DFT results

| Compound | Symmetry | Case | Functional | Remark | Result |
|---|---|---|---|---|---|
| gold(111) [Fm3̄m]/RbAgO(101) [I4/mmm] | - | - | r²SCAN+rVV10 | - | shortest distance across 2.19 Å; interface dipole 3.21 eV |
| ScPd₂Sb | Fm3̄m, no. 225 | - | DFT-r2SCAN | - | interband ε2 (3 eV) 9.1; interband ε2 (5 eV) 12 |
| Mg₃Rh₂Cu | Cmmm, no. 65 | - | DFT-PBEsol | - | lowest optical phonon at the zone centre (negative if imaginary) 74.96 cm⁻¹ |
| Y₆C₃Br₄Cl₂ | P1̄, no. 2 | - | SG4 | doubtful: it includes the strain energy of another functional's geometry | formation energy -1.43 eV per atom |
| pyrochlore Ca₂Ta₂O₇ | - | Cl in an interstitial position | the study of a defect (r²SCAN, against HSE06's band edges) | - | defect's formation energy in mid-gap, under the growth that favours it 4.00 eV; interstitial's formation energy in mid-gap, from its element 2.79 eV |
| La₁₁Mg₉Pd₄ | Cmmm, no. 65 | - | DFT-r2SCAN | - | electrons per atom (filled shells, La 5d) 2.6; band centre from the Fermi level (filled shells, La 5d) -1.40 eV; electrons per atom (filled shells, La 4f) 0.1; band centre from the Fermi level (filled shells, La 4f) -1.30 eV; electrons per atom (filled shells, Pd 4d) 9.2; band centre from the Fermi level (filled shells, Pd 4d) -3.42 eV |
| HfTiSb | P4/nmm | - | DFT-r2SCAN | - | mean interband ε2 from 800 to 2500 nm 28 |
| Rb2LaYSe4 | P2/m | - | r²SCAN+rVV10 | - | formation energy -2.06 eV per atom |